Calculations on Ba8H2As4O [I4/mmm] with r2SCAN + SOC yield an Eg (r2SCAN+SOC) of 0.88 eV.

With r2SCAN meta-GGA, we obtain for Ga3Ir4Fe [P4/mmm, no. 123] a density of states at the Fermi energy of 0.48 per eV per atom.

With r2SCAN with HSE06 band edges, we obtain for Cu on Be's site in Be2PN3 [Cmc21] (in the growth that favours it most) a formation energy at the VBM for charge state +2 of 1.72 eV, a formation energy at the VBM for charge state +1 of 1.84 eV, a formation energy at the VBM for charge state 0 of 3.06 eV, a formation energy at the VBM for charge state -1 of 5.93 eV, a formation energy at the VBM for charge state -2 of 12.80 eV and a formation energy at the VBM for charge state -3 of 18.82 eV.

Calculations on Bi2Y [I4/mcm, no. 140] with r2SCAN+rVV10 yield a calculated bandgap of 0.00 eV.

With r2SCAN meta-GGA, we obtain for VAc2N3 [C2/c, no. 15] a plasma frequency of 1.65 eV, a Fermi velocity vF (rms) of 2.05 ×10⁵ m/s, a ρ0λ product of 40.7 ×10⁻¹⁶ Ω m², a lowest plasma frequency ωp of 1.14 eV, an ωp,max of 2.03 eV and a figure of merit ρλ along the optimal transport axis of 29.4 ×10⁻¹⁶ Ω m².

With MACE-MPA-0 (machine-learned potential), we obtain for Cu2SiS4 [I-42m, no. 121] (remark: doubtful: it relaxed to a cell whose proportions differ from the given one's by over 8%) a lowest ω_opt(Γ) (< 0 if imaginary) of 93.68 cm⁻¹.

With r2SCAN meta-GGA, we obtain for Ag4P2S7 (001) [C2/c, no. 15] (top layer Ag, then S, from the bulk band edges) a VBM depth below vacuum of 5.96 eV.

Calculations on AlCoY3S7 [P6_3, no. 173] with r2SCAN meta-GGA yield a distance to the convex hull of 29 meV atom⁻¹, an E_coh per atom of 5.28 eV/atom and a ρ_calc of 3.91 g/cc.